Computed values

Crystal & Symmetry & System & Method & Remark & Result \\
\hline
PdAl2 & Fm-3m & - & r²SCAN & - & maximum phonon frequency 312 cm^-1; DOS-weighted average phonon frequency ω$_{av}$ 207 cm^-1; θ$_D$ (from mean phonon frequency) 397 K; largest phonon band gap 32 cm^-1; zero-point vibrational energy (ZPVE) 38.5 meV/atom; c$_v$ at 298 K 0.426 J/(g K) \\
Ca8AgZn2 & C2/m & - & r²SCAN & - & principal component of the electric field gradient at the silver site 3.17 ×10²¹ V/m²; asymmetry parameter of the electric field gradient at Ag 0.65; principal component of the electric field gradient at the zinc site -2.95 ×10²¹ V/m²; asymmetry parameter of the electric field gradient at Zn 0.28; magnitude of the Zn quadrupole coupling constant 8.71 MHz; Zn NQR frequency ν$_{NQR}$ (highest line) 2.57 MHz \\
triclinic C$_{38}$H$_{30}$Ge$_2$O$_2$Pt & P$\bar{1}$, triclinic & - & r2SCAN+rVV10 & - & electron effective mass 23.00 m_0 \\
trigonal MnCaTeO$_6$ & P312, trigonal & - & HSE & - & computed minimum direct energy gap 4.36 eV; computed E$_g$^SOC 4.23 eV \\
InZr4S8 & F-43m & - & r²SCAN & - & indium 5s density of states at the Fermi energy per eV per indium atom 0.14; indium 5p density of states at the Fermi energy per eV per indium atom 0.037; zirconium 4d density of states at the Fermi energy per eV per zirconium atom 0.69; sulfur 3p density of states at the Fermi energy per eV per sulfur atom 0.073 \\
orthorhombic K$_2$PdAs$_2$ (potassium palladium arsenide) & Cmcm, orthorhombic & - & r2SCAN+SOC & The undoped crystal's own electrons and holes change the coefficient by 10 μV/K or more up to 10¹⁸ per cm³ at 600 K and up to 10¹⁹ at 900 K, and the second set's often at heavier doping and lower temperature too. Those values hang on the gap, and on giving electrons and holes the same relaxation time. r2SCAN usually makes a gap too narrow. HSE06 gives these bands a gap of 1.53 eV & intrinsic conductivity per unit relaxation time (σ/τ) at T = 600 K 0.0080 ×10¹⁸ per Ω m s; intrinsic conductivity per unit relaxation time (σ/τ) at T = 900 K 0.18 ×10¹⁸ per Ω m s \\
tetragonal Ag$_4$HfTe$_4$ (silver hafnium telluride) & I$\bar{4}$2m, tetragonal & - & r2SCAN+SOC & - & intrinsic σ/τ along the a axis at 900 K 0.00018 ×10¹⁸ per Ω m s; intrinsic c-axis conductivity normalised by the relaxation time τ at 900 K 0.00014 ×10¹⁸ per Ω m s \\
CaMg2Pd2As2 & R-3m & - & r²SCAN & - & calcium 3d density of states at the Fermi energy per eV per calcium atom 0.25; palladium 4d density of states at the Fermi energy per eV per palladium atom 0.13; arsenic 4s density of states at the Fermi energy per eV per arsenic atom 0.016; arsenic 4p density of states at the Fermi energy per eV per arsenic atom 0.23 \\
tetragonal intermetallic Mg$_4$Pt$_{15}$In & P4/mmm, tetragonal & - & r²SCAN & - & density of states at the Fermi level with spin-orbit coupling 0.94 per eV per atom \\
orthorhombic Cl & Cmce, orthorhombic & at 4 GPa & HSE06+D3 & - & lowest optical phonon frequency at Γ (imaginary shown as negative) 57.56 cm^-1 \\
tetragonal Li$_4$ZrS$_4$ (lithium zirconium sulfide) & I$\bar{4}$2m, tetragonal & - & PET-OMAD-S+D3(BJ) (machine-learned potential) & - & lowest optical phonon frequency at Γ (imaginary shown as negative) 113.1 cm^-1 \\
HfN(100) on ZnSb(010) & - & - & r2SCAN+rVV10 & - & shortest film–substrate distance 2.88 angstrom; interface dipole barrier -2.44 eV \\